Within r²SCAN+rVV10, monoclinic Ru₃AlSb₄ (No. 6) is found to have a cell volume V of 154.5 Å³, a number of atoms in the cell of 8 and a volume per atom of 19.31 Å³. Within r²SCAN+rVV10, orthorhombic SrLaInSeS₃ (No. 62) is found to have a cell volume V of 695.2 Å³ and a number of formula units Z of 4.